DFT results

Task: estimate the SevenNet-0 (machine-learned potential) result for Al2Sc6O (#225).
Answer: conventional cell volume 669.9 Å³ and number of atoms in the cell 36